vdW-DF run on PbSn4S5 in I4/mmm finished: unit cell volume = 552.9 Å³, number of formula units Z = 2, volume per atom = 27.65 Å³
HSEsol run on spinel ZnCr2S4 in Fd-3m finished: unit cell volume = 975.0 Å³, number of atoms in the cell = 56
DFT-PBEsol run on Sn2Pb2SSe3 in R3m finished: unit cell volume (hexagonal axes, 24 atoms) = 639.3 Å³
WC run on TaAl in R3̄m, #166 finished: unit cell volume (hexagonal axes, Z = 3) = 101.7 Å³, volume per atom = 16.96 Å³
DFT-HSE06 run on Ti₆BSb₂ in P6̄2m, #189 finished: unit cell volume (Z = 1) = 147.9 Å³
DFT-PBE run on CuAu-ordered AlInAs₂ finished: unit cell volume = 105.4 Å³, number of formula units Z = 1
DFT (LDA) run on Nb₂Ga in I4/mmm, #139 finished: unit cell volume = 97.92 Å³, number of atoms in the cell = 6
SevenNet-l3i5 (machine-learned potential) run on TlTaF₆ in Fm3̄m, #225 finished: unit cell volume = 841.7 Å³, number of atoms in the cell = 32